Computed values

crystal, symmetry, method, result
Sc₃TiSn₂N₂, P3m1, MACE-MPA-0 (machine-learned potential), unit cell volume 131.7 Å³; number of atoms in the cell 8
WMoS2Se2, P-6m2, PBE+D3(BJ), cell volume 110.8 Å³; number of formula units Z 1; volume per atom 18.47 Å³
wurtzite CdSe, -, Stillinger-Weber (force field), unit cell volume (4 atoms) 110.7 Å³
rucklidgeite (PbBi2Te4), R-3m, r2SCAN+rVV10, conventional cell volume (hexagonal axes) 726.8 Å³; number of atoms in the cell 21
BaTeP₂O₈, C2/m, HSE06 hybrid DFT, cell volume 363.0 Å³; number of atoms in the cell 24
LiNbO3-type ZnGeO3, R3c, PET-OMAD-S (machine-learned potential), unit cell volume (hexagonal axes) 286.4 Å³; number of atoms in the cell 30
LaNi₆Ge₄, P6̄m2, r2SCAN meta-GGA, cell volume 153.9 Å³; number of atoms in the cell 11
Na5Cl4Br, R-3m, GGA-PBEsol, cell volume (hexagonal axes) 685.9 Å³; number of formula units Z 3
SrNi2P2, P4/mmm, r2SCAN meta-GGA, conventional cell volume (5 atoms) 83.70 Å³
VNi3Se4, P-42m, r2SCAN meta-GGA, cell volume (Z = 1) 153.2 Å³
CuYGe, P63mc, AM05, unit cell volume 110.1 Å³; number of atoms in the cell 6
ordered PdGe₀.₅Si₀.₅, Pmc2₁, SevenNet-0 (machine-learned potential), volume of the conventional unit cell 126.0 Å³; number of atoms in the cell 8
VRe2, P-3m1, r2SCAN meta-GGA, cell volume V 42.57 Å³; number of formula units Z 1
MgSc2HfN4, P2/m, GGA-PBEsol, unit-cell volume (8 atoms) 88.61 Å³
Ba₆Si, P2₁/c, r2SCAN meta-GGA, unit cell volume 3125 Å³; number of formula units Z 8; volume per atom 55.81 Å³
InTaO₄, I4₁/amd, GGA-PBEsol, cell volume 292.3 Å³; number of atoms in the cell 24
LiZrAs, P4/nmm, r2SCAN+D4, volume of the unit cell 101.2 Å³; number of atoms in the cell 6
Mg₄Ag₂Au₄InHg, P2/m, GGA-PBEsol, conventional cell volume (Z = 1) 215.2 Å³
La2PbTiO6, R3, SevenNet-0 (machine-learned potential), unit cell volume (hexagonal axes) 482.4 Å³; number of atoms in the cell 30; volume per atom 16.08 Å³
FeCoSi, Pnma, GGA-PBEsol, cell volume (12 atoms) 130.9 Å³
Pt₂As, P6̄2m, r2SCAN meta-GGA, unit cell volume (9 atoms) 146.1 Å³; volume per atom 16.23 Å³
Na₆BeO₄, P6₃mc, r2SCAN meta-GGA, volume of the unit cell (Z = 2) 255.0 Å³; volume per atom 11.59 Å³
La₂Pt, Pnma, GGA-PBEsol, conventional cell volume (Z = 4) 329.8 Å³
Sn₂CuIn, P6̄m2, PET-OMAD-S (machine-learned potential), cell volume V (4 atoms) 90.49 Å³
ScIn₂Al₂GaN₆, Cm, GGA-PBE, unit cell volume 315.9 Å³; number of atoms in the cell 24
K₃ErSi₃O₈(OH)₂, Pnma, r2SCAN meta-GGA, cell volume V (Z = 4) 1034 Å³
ordered IrGa₀.₂Al₀.₈, P4/mmm, CHGNet 0.3.0 (machine-learned potential), unit cell volume 138.2 Å³; number of atoms in the cell 10
BaSrCaF₆, Imm2, r2SCAN meta-GGA, volume of the conventional unit cell (Z = 2) 295.0 Å³
Ni₂Cu₃Al₂, C2/m, r2SCAN+rVV10, unit cell volume 162.5 Å³; number of atoms in the cell 14; volume per atom 11.61 Å³
TlPbYF₆, P4₂nm, r2SCAN meta-GGA, conventional cell volume 364.7 Å³; number of formula units Z 2
ScNi₆Bi, P4/mmm, GGA-PBEsol, conventional cell volume (8 atoms) 102.2 Å³
Sc₂Ru₅InB₂, P4/mbm, r2SCAN meta-GGA, unit-cell volume 276.0 Å³; number of atoms in the cell 20; volume per atom 13.80 Å³